Simulation summary

Crystal; Space group; Theory; Remark; Result
ordered NbW0.5Mo0.5C2; P3m1; PET-OMat-S (machine-learned potential); -; "cell volume 88.76 Å³; number of atoms in the cell 8"
ScPdNiGa; F-43m; SevenNet-l3i5 (machine-learned potential); -; conventional cell volume (16 atoms) 242.2 Å³
CaYNiSi2; Cmcm; r2SCAN; -; "unit cell volume 408.4 Å³; number of formula units Z 4"
RbYPuBr6; P-31c; r2SCAN+rVV10; -; "volume of the unit cell 688.0 Å³; number of formula units Z 2"
Co2Al5; P6_3/mmc; rVV10; -; "cell volume 388.9 Å³; number of formula units Z 4"
VTa; P4/nmm; LDA; -; cell volume (4 atoms) 60.05 Å³
BaTl2Se2O8; R-3m; r2SCAN; -; "cell volume V (hexagonal axes) 664.2 Å³; number of atoms in the cell 39"
GePb3C3Sn; P3m1; PET-OMAD-S (machine-learned potential); -; "volume of the conventional unit cell (8 atoms) 164.7 Å³; volume per atom 20.59 Å³"
Rb2K2Bi2Si2O7(CO3)2; C2; r2SCAN; -; "cell volume V 699.7 Å³; number of atoms in the cell 46; volume per atom 15.21 Å³"
CV2; P-3m1; GFN1-xTB (tight binding); -; unit cell volume (3 atoms) 32.29 Å³
Pb2IrRhN2; Pmmm; LDA; -; "cell volume 107.5 Å³; number of atoms in the cell 6"
ScCuAl2; P4/mmm; PBEsol; -; "unit-cell volume 63.51 Å³; number of formula units Z 1; volume per atom 15.88 Å³"
NaCuTiF6; P312; HSE06; -; "unit-cell volume 113.9 Å³; number of atoms in the cell 9; volume per atom 12.65 Å³"
ZnHg3S2Te2; R3m; vdW-DF2; -; volume of the unit cell (hexagonal axes, 24 atoms) 793.5 Å³
MoNbW2C2; Pm; PBEsol; -; "unit-cell volume 75.80 Å³; number of formula units Z 1"
Cu3AsO2Se2; C2; MACE-MPA-0 (machine-learned potential); -; "volume of the conventional unit cell 267.0 Å³; number of atoms in the cell 16"
BaAuZn2Ge; I4mm; r2SCAN; -; cell volume (10 atoms) 220.4 Å³
BaHgIn2P2; R-3m; r2SCAN; -; cell volume V (hexagonal axes, Z = 3) 543.8 Å³
InGaSb2; Pmn2_1; PBEsol; -; "conventional cell volume 256.1 Å³; number of formula units Z 2"
SrLuNi8B2; P6/mmm; r2SCAN; -; "volume of the conventional unit cell (12 atoms) 148.3 Å³; volume per atom 12.36 Å³"
RuO4; C2/c; r2SCAN+rVV10; -; "unit-cell volume 284.1 Å³; number of atoms in the cell 20"
Hf2TiSe6; C2/m; r2SCAN+D3(BJ); -; "unit cell volume 433.3 Å³; number of atoms in the cell 18"
Au4SiGeO6; P1; MACE-MPA-0 (machine-learned potential); doubtful: it relaxed to a cell whose proportions differ from the given one's by over 8%; "unit cell volume 188.5 Å³; number of formula units Z 1; volume per atom 15.71 Å³"
AlNi4Sb; F-43m; r2SCAN+rVV10; -; "unit cell volume (24 atoms) 302.8 Å³; volume per atom 12.62 Å³"